Calculated properties

With r2SCAN+rVV10 fit to orders, mean field, we obtain for VI2 (Pnma) (transition: Curie) a mean-field TC from exchange constants fitted to the energies of magnetic configurations of 79 K.
Calculations on MnTi3O6 (P1) (transition: Curie) with r2SCAN+U fit to orders, mean field yield a mean-field TC from exchange constants fitted to the energies of magnetic configurations of 182 K.
With r2SCAN+rVV10 fit to orders, mean field, we obtain for CrSeCl (P3m1) (transition: Curie) a mean-field TC from exchange constants fitted to the energies of magnetic configurations of 442 K.
With r2SCAN+U fit to orders, we obtain for FeCoRb₂O₄ (Pc, #7) (transition: Curie) a mean-field TC from exchange constants fitted to the energies of magnetic configurations of 1314 K.
Calculations on FeCoF₆ (P-1, #2) (transition: Curie) with r2SCAN+U fit to orders, mean field yield a mean-field TC from exchange constants fitted to the energies of magnetic configurations of 567 K.